Computed values

P in place of Si at the interface of SiO2 on Si(110), graded model, 1.59×10¹⁴ per cm² / HSE06 (remark: a nearly equal site gives another shift; includes band bending; an idealized interface; this method failed its lab check) / potential step from the dopant (rise of SiO2's bands against Si's) -0.60 eV